First-principles data

derived from r2SCAN+U and from harmonic phonons (PBEsol) run on CoLi2F4 [C2/m, monoclinic] finished: PBEsol harmonic phonon heat capacity per unit volume at 298 K = 3.29 MJ/(m³·K)